According to r2SCAN meta-GGA, LaRhO3 [Imma, orthorhombic] has a V_zz at the La nucleus of -15.5 ×10²¹ V/m², an asymmetry parameter η of the La EFG tensor of 0.81, a magnitude of the La quadrupole coupling constant of 77.1 MHz, a frequency of the uppermost La NQR line of 15.4 MHz, a V_zz at the Rh nucleus of -3.37 ×10²¹ V/m² and an asymmetry parameter η of the Rh EFG tensor of 0.85.

At the r²SCAN+rVV10 level, Na3SmCl6 [R3, rhombohedral] shows a bulk modulus of 25 GPa.

According to r²SCAN+rVV10, C12H8Cl2N2Pb [C2/c, monoclinic] has a bulk modulus of 13 GPa.

At the r2SCAN meta-GGA level, Ba2PdCu3 [Fmmm] shows a V_zz at the Pd nucleus of 7.51 ×10²¹ V/m², an asymmetry parameter η of the Pd EFG tensor of 0.03, a magnitude of the Pd quadrupole coupling constant of 120 MHz and a frequency of the uppermost Pd NQR line of 35.9 MHz.

At the PET-OMat-S (machine-learned potential) level, Ta(Mo) (q = 0) in Ta2Mo [I4/mmm, tetragonal] (27-atom simulation cell, Ta-rich chemical potentials) shows a ΔE_f of 0.2 eV.

According to r2SCAN meta-GGA, MgAu2F8 [P21/c, monoclinic] has a maximum polar-mode LO frequency ω_LO of 660 1/cm.

At the r²SCAN+rVV10 level, C26H36N2O2 [P-1] shows an E(VB) − E(VB−1) of 0.12 eV.

According to r²SCAN+D3(BJ), Pb(Te) in hexagonal GaTe (1 of 16 replaced) (remark: doubtful) has a substitutional energy of 2.3 eV.

According to r²SCAN+U shifted to the HSE06 gap, Sc2CrSbO8 [Cmmm, orthorhombic] has a refractive index at 589 nm for light polarized along a of 3.59, a RI at 589 nm (along b) of 2.49 and a refractive index n_c at 589 nm of 2.77.

According to r²SCAN+rVV10, KZnSb [P63/mmc, hexagonal] (T/K = 300) has a κ-weighted median phonon group velocity for transport along the most conductive direction of 1.8 km s⁻¹ and a median relaxation time of heat-carrying phonons along the highest-κ direction of 10 ps.

According to r2SCAN meta-GGA, β-Al2TiO5 [Cmcm, orthorhombic] has an average linear thermal expansion coefficient at 100 K of 2.2 10⁻⁶/K, an average linear thermal expansion coefficient at 200 K of 5.2 10⁻⁶/K, an average linear thermal expansion coefficient at 300 K of 6.9 10⁻⁶/K, an average linear thermal expansion coefficient at 400 K of 7.9 10⁻⁶/K, an average linear thermal expansion coefficient at 500 K of 8.5 10⁻⁶/K and an average linear thermal expansion coefficient at 700 K of 9.1 10⁻⁶/K. In the lab, Al2TiO5 (Cmcm) shows a linear thermal expansion coefficient of 9.7 10⁻⁶/K (mean).

At the r²SCAN with spin–orbit coupling level, Mn3PdPt4 [Cmmm, orthorhombic] shows a spin contribution to the magnetization of 0.41 T.

According to r²SCAN+rVV10, Y2O3(110) (Ia-3) covered by CoPt(100) (P4/mmm) (remark: this method failed a lab check: work of separation) has a work of separation W_sep of 1.91 J m-2.

At the r²SCAN+rVV10 shifted to the HSE06 gap level, PdRuBr6 [C2/m] shows a static refractive index n(0) of 2.72, a clamped-ion dielectric permittivity ε(∞) of 7.39, an index of refraction at 589 nm of 3.14, a Δn(λ → ∞) of 0.450, a refractive-index anisotropy at 589 nm of 0.594 and an E_onset (direct absorption, α = 1/μm) of 1.54 eV.

According to HSE06 with spin–orbit coupling, HgSnS [Cmcm, orthorhombic] has an intrinsic σ/τ along the a axis at 300 K of 30 ×10¹⁸ per Ω m s, an intrinsic σ/τ along the a axis at 600 K of 32 ×10¹⁸ per Ω m s, an intrinsic σ/τ along the a axis at 900 K of 35 ×10¹⁸ per Ω m s, an undoped electrical conductivity over relaxation time along the b axis at 300 K of 23 ×10¹⁸ per Ω m s, an undoped electrical conductivity over relaxation time along the b axis at 600 K of 25 ×10¹⁸ per Ω m s and an undoped electrical conductivity over relaxation time along the b axis at 900 K of 29 ×10¹⁸ per Ω m s.

At the r²SCAN+rVV10 level, Cd2Zn3S5 [Imm2, orthorhombic] shows a calculated lowest direct bandgap of 2.031 eV.

At the mBJ level, C6H4Te4 [P21/c] shows a calculated bandgap of 0.6 eV.

According to r²SCAN+rVV10, Hg3ZnTe4 [I-42m, tetragonal] has a ratio of bulk to shear moduli (K/G) of 2.91, a speed of sound (longitudinal) of 2.98 km s⁻¹, a shear sound velocity of 1.45 km s⁻¹, an average speed of sound of 1.63 km s⁻¹, a characteristic Debye temperature Θ of 151 K and a minimum phonon thermal conductivity of 0.32 W m-1 K-1.

At the r²SCAN with spin–orbit coupling level, n-type conduction in Li5NCl2 [R-3m, rhombohedral] shows a max. power factor/τ (T = 300 K) of 9.5 ×10¹⁰ W/(m K² s), a max. power factor/τ (T = 600 K) of 30 ×10¹⁰ W/(m K² s) and a max. power factor/τ (T = 900 K) of 54 ×10¹⁰ W/(m K² s).

According to rev-vdW-DF2, IrAgCu2Al4 [P3m1, trigonal] (+1.6% strain along the [0001] axis, no transverse cell relaxation) has a density of states within about 0.2 eV of the Fermi energy of 0.237 states/eV per atom.

At the r2SCAN meta-GGA level, ZnGa4Al15 [P4/mmm] shows an interband part of Im ε(ω) at a photon energy of 0.5 eV of 199, an interband part of Im ε(ω) at a photon energy of 0.75 eV of 81, an interband part of Im ε(ω) at a photon energy of 1 eV of 32, an interband part of Im ε(ω) at a photon energy of 1.25 eV of 19, an interband part of Im ε(ω) at a photon energy of 1.5 eV of 27 and an interband part of Im ε(ω) at a photon energy of 2 eV of 28.

According to r²SCAN+rVV10, Fm-3m Cu(110) on Pm-3m BaZrO3(100), fit 3 has a shortest film–substrate distance of 2.02 Å and an interfacial dipole of 1.55 eV.

According to HSE06 hybrid DFT, Rb2SiS4 [C2/m, monoclinic] has a calculated minimum direct band gap of 3.62 eV and a calculated band gap including spin-orbit coupling of 3.60 eV.

At the r²SCAN with spin–orbit coupling level, GeB2S4 [Cccm, orthorhombic] shows a magnitude of the valence-band spin splitting of 0.00 meV, a spin-splitting parameter α of the valence band of 0.00 eV Å, a spin splitting Δ_CB of 0.00 meV and a spin-splitting strength α in the conduction band of 0.00 eV Å.